Simulation summary

crystal, symmetry, theory, E_latt from CCSD(T) [kJ/mol]
SO2F2, Fmm2, "CCSD(T) on pairs of molecules (with Hartree-Fock, MP2 and D4 for the rest)", 32.4